1. HfPb2GeO8 (Cmm2): DFT-r2SCAN unit-cell volume 297.2 Å³, number of atoms in the cell 24, volume per atom 12.38 Å³
2. MgCuO2 (Cmme): PET-OMat-S (machine-learned potential) unit cell volume 155.6 Å³, number of formula units Z 4, volume per atom 9.725 Å³
3. Nb2CrB6 (P6/mmm, #191): DFT-r2SCAN unit-cell volume (Z = 1) 79.38 Å³
4. LaCu2Si2 (I4/mmm, #139): DFT-PBE unit cell volume 172.5 Å³, number of formula units Z 2, volume per atom 17.25 Å³
5. Fe6Co3SiGe2 (C2/m): DFT-HSE06 cell volume (Z = 2) 302.9 Å³
6. Li6PdI8 (Fm-3m, #225): DFT-r2SCAN volume of the unit cell (60 atoms) 1715 Å³
7. Ba2Ga2O5 (Pbca, #61): DFT-r2SCAN unit cell volume (72 atoms) 1145 Å³
8. LiCu3 (Pm-3m, #221): LAK cell volume V (4 atoms) 49.38 Å³
9. Be8ErV4 (I4/mmm, #139): DFT-PBE unit-cell volume (Z = 2) 320.8 Å³, volume per atom 12.34 Å³
10. GdCo2RhB2 (Cmmm, #65): DFT-r2SCAN unit-cell volume 139.7 Å³, number of atoms in the cell 12, volume per atom 11.64 Å³
11. zinc-blende gallium(III) phosphide: GFN1-xTB (tight binding) volume of the unit cell (8 atoms) 180.2 Å³, volume per atom 22.53 Å³
12. MgLaNO (Pmc2_1, #26): MACE-MPA-0 (machine-learned potential) cell volume V 133.8 Å³, number of formula units Z 2
13. Ta2WN3 (P-6m2): DFT-PBEsol volume of the unit cell 62.59 Å³, number of atoms in the cell 6, volume per atom 10.43 Å³
14. MgRhAs (Pnma, #62): DFT-r2SCAN cell volume V 195.0 Å³, number of atoms in the cell 12
15. Cs2KZrOF5 (I4mm, #107): DFT-PBEsol unit cell volume 396.1 Å³, number of atoms in the cell 20, volume per atom 19.81 Å³
16. titanium(IV) pyrophosphate (TiP2O7) (R3, #146): r2SCAN+U+rVV10 cell volume (hexagonal axes) 1529 Å³, number of atoms in the cell 120
17. Y2ZnGe (Pmc2_1, #26): DFT-r2SCAN cell volume V (8 atoms) 186.0 Å³, volume per atom 23.25 Å³
18. CrTi4Se8 (R-3m, #166): DFT-r2SCAN unit cell volume (hexagonal axes, Z = 3) 854.1 Å³
19. BaNb5O8 (P4/m, #83): DFT-r2SCAN cell volume 180.6 Å³, number of atoms in the cell 14
20. AuInAg2 (P4/mmm, #123): DFT-HSE06 unit cell volume (4 atoms) 75.81 Å³, volume per atom 18.95 Å³
21. Ir2ZnIn4 (R-3m, #166): DFT-r2SCAN unit-cell volume (hexagonal axes) 456.1 Å³, number of atoms in the cell 21, volume per atom 21.72 Å³
22. CuSeCN (P63mc): DFT-r2SCAN volume of the unit cell (8 atoms) 156.3 Å³
23. CsKAl2Pb2 (P4mm, #99): DFT-HSE06 unit-cell volume 210.9 Å³, number of atoms in the cell 6
24. C36 TaCo2: DFT-r2SCAN cell volume 308.6 Å³, number of formula units Z 8, volume per atom 12.86 Å³
25. Cu3CdSn2O6 (P4mm, #99): rev-vdW-DF2 volume of the unit cell (Z = 1) 156.0 Å³, volume per atom 13.00 Å³
26. Ca4Gd3I17 (Cm): DFT-r2SCAN cell volume V 2277 Å³, number of atoms in the cell 48, volume per atom 47.44 Å³
27. V3NiP2 (Pm, #6): DFT-r2SCAN unit cell volume (18 atoms) 216.5 Å³
28. delafossite cuprous ferrite (R-3m, #166): r2SCAN+rVV10 volume of the conventional unit cell (hexagonal axes, Z = 3) 134.2 Å³, volume per atom 11.18 Å³
29. Nb7In (Im-3m, #229): r2SCAN+rVV10 unit cell volume 291.7 Å³, number of atoms in the cell 16
30. CuPt-ordered In2AsSb: DFT-r2SCAN cell volume V (hexagonal axes, 12 atoms) 382.1 Å³
31. Cu2InGaTe4 (Pmm2): PET-OMat-S (machine-learned potential) unit cell volume 237.2 Å³, number of formula units Z 1
32. LiNb5O8 (P2_1/c, #14): DFT-r2SCAN unit cell volume (Z = 4) 749.8 Å³, volume per atom 13.39 Å³